First-principles data

1. Bi<sub>2</sub>Te [I4<sub>1</sub>/amd, #141]: r²SCAN+rVV10 permittivity at 633 nm (ε1) -7.8, permittivity at 633 nm (ε2) 22